Simulation summary

Ti6TaMoGe4 [C2/m] was studied in HSE06 hybrid DFT, where its density of electronic states g(E) within roughly 0.4 eV on either side of the Fermi level equals 0.571 states/eV per atom.